DFT results

Calculations on Sr3Zn3SiGe2 [R32] with HSE06 hybrid DFT yield a volume of the unit cell (hexagonal axes, 27 atoms) of 671.0 Å³.
Calculations on NaCu4CrF12 [Cmmm] with PBE+U yield a volume of the conventional unit cell of 450.7 Å³, a number of formula units Z of 2 and a volume per atom of 12.52 Å³.
With DFT (PBEsol), we obtain for Ag2GeS3 [Cc] a cell volume (24 atoms) of 516.2 Å³ and a volume per atom of 21.51 Å³.
Calculations on SiSeH2 [P4/mmm] with DFT (PBEsol) yield a unit cell volume (4 atoms) of 53.89 Å³.
Calculations on CsRb3Hg4 [P1] with PET-MAD-S 1.6 (machine-learned potential) yield a volume of the unit cell (8 atoms) of 342.2 Å³.
With DFT (PBEsol), we obtain for bismuth nickelate (BiNiO3) [Pm-3m] a unit cell volume (5 atoms) of 53.48 Å³ and a volume per atom of 10.70 Å³.
Calculations on cotunnite-type SrH2 [Pnma] with DFT (PBEsol) yield a unit cell volume of 171.1 Å³ and a number of atoms in the cell of 12.
With MS2, we obtain for SrPdTe [I4_1md] a unit cell volume (12 atoms) of 320.9 Å³.